Task: estimate the WC result for LaCo$_{2}$SbAs [Fmm2].
Answer: net magnetic moment 0.34 μB/atom

Task: estimate the r²SCAN+rVV10 result for La$_{2}$CoC [Immm].
Answer: net magnetic moment 0.00 μB/atom

Task: estimate the r²SCAN+U result for Cs$_{2}$Fe(CO$_{3}$)$_{2}$ [C2/m].
Answer: net magnetic moment 0.00 μB/atom

Task: estimate the r2SCAN result for La2Mn3FeGe4 [P-4m2].
Answer: net magnetic moment 0.00 μB/atom

Q: What does r2SCAN give for WMnAs$_{2}$ [Pmn2$_{1}$]?
A: The net magnetic moment is 0.77 μB/atom.

Task: estimate the r2SCAN result for Zr$_{4}$Cr$_{4}$MnFe$_{3}$ [Amm2].
Answer: net magnetic moment 0.28 μB/atom

Q: What does r2SCAN give for ScNbFe$_{2}$ [P4/mmm]?
A: The net magnetic moment is 0.00 μB/atom.

Task: estimate the r2SCAN result for Gd$_{2}$PdSi$_{3}$ [P6/mmm].
Answer: net magnetic moment 1.22 μB/atom

Q: What does r²SCAN+rVV10 give for MnAg2AuS4 [I-42m] (+1% biaxial strain in the (001) plane, other dimensions held)?
A: The net magnetic moment is 0.27 μB/atom.

Measurements on Dy (P63/mmc) find a saturation moment per atom of 10.2 μB (extrapolated to 0 K).
Task: estimate the RPBE result for hcp dysprosium (remark: 4f moments left out).
Answer: net magnetic moment 0.00 μB/atom

Q: What does r2SCAN give for Th2Tc2C3 [C2/m]?
A: The net magnetic moment is 0.00 μB/atom.

Task: estimate the r2SCAN result for LiScZr$_{5}$S$_{8}$ [P3$_{1}$].
Answer: net magnetic moment 0.00 μB/atom

Task: estimate the r2SCAN result for CrIr$_{3}$ [Pm$\bar{3}$m] (+1.5% (110) biaxial strain).
Answer: net magnetic moment 0.35 μB/atom

Task: estimate the r2SCAN result for Ca$_{2}$CuF$_{8}$ [C2/m].
Answer: net magnetic moment 0.00 μB/atom

Q: What does HSEsol give for Ag$_{2}$CdSnTe$_{4}$ [I$\bar{4}$]?
A: The net magnetic moment is 0.00 μB/atom.

Task: estimate the HSE06 result for Nb$_{3}$CrC$_{4}$ [Pm$\bar{3}$m].
Answer: net magnetic moment 0.29 μB/atom